Formula & Symmetry & Method & Result \\
\hline
HfRuNiAl & F-43m & r²SCAN & unit cell volume (16 atoms) 232.9 Å³ \\
Zr$_5$SiSb$_3$ & P6$_3$/mcm & LDA & unit cell volume (18 atoms) 358.6 Å³ \\
Mg$_4$SnZnO$_6$ & P-3m1 & AM05 & unit cell volume (Z = 1) 126.8 Å³ \\
Mo$_4$O$_{11}$ & Pmc2$_1$ & r2SCAN+U & unit cell volume (Z = 8) 1864 Å³; volume per atom 15.53 Å³ \\
V$_3$Rh$_2$Pt & P4/mmm & GGA-PBEsol & unit cell volume 80.31 Å³; number of atoms in the cell 6 \\
BaSrCd$_2$O$_2$S$_2$ & P3m1 & MACE-MPA-0 (machine-learned potential) & unit cell volume 187.0 Å³; number of atoms in the cell 8; volume per atom 23.38 Å³ \\
BAlN$_2$ & P-4m2 & PET-OMat-S (machine-learned potential) & unit cell volume (Z = 1) 32.81 Å³; volume per atom 8.203 Å³ \\
CeO8Pd6 & Pm-3, #200 & r²SCAN & unit cell volume 189.8 Å³; number of atoms in the cell 15 \\